Computed values

## Mn3Sn2S2 (R-3m)
HSE06 hybrid DFT results
computed band gap: 0.00 eV

## LiCuGaAlS4 (I-4)
HSE06 hybrid DFT results
computed band gap: 3.45 eV

## Ba3Zr2O7 (I4/mmm)
r2SCAN meta-GGA results
gap slope with pressure: 17.0 meV/GPa
computed gap slope with log volume: -2.22 eV
computed least direct gap slope with log volume: -0.90 eV
hydrostatic bulk modulus: 130 GPa

## Zn2CrWN4 (P3m1), m/n superlattice, m = 2, n = 2
GGA-PBEsol results
density of states within about 0.4 eV of the Fermi level: 0.138 states/eV per atom